Simulation summary

MnO$_{3}$Pb (P6$_{3}$/mmc)
functional: r2SCAN
unit cell volume: 127.7 Å³
number of formula units Z: 2

zinc-blende GaN (F$\bar{4}$3m)
functional: Stillinger-Weber (force field)
unit cell volume: 91.87 Å³
number of atoms in the cell: 8

Cl$_{3}$CsNi (P6$_{3}$/mmc)
functional: r²SCAN+U
unit cell volume (Z = 2): 270.7 Å³

FePdPtV (I$\bar{4}$m2)
functional: PBEsol
remark: doubtful
unit cell volume: 107.4 Å³
number of formula units Z: 2